Simulation summary

Q: What does r²SCAN+rVV10 and r²SCAN give for orthorhombic SiP in Cmc21?
A: The strongest infrared line is 470 cm-1, the strongest infrared line's intensity is 185 km/mol, the total infrared intensity is 384 km/mol and the highest polar longitudinal frequency is 553 cm-1.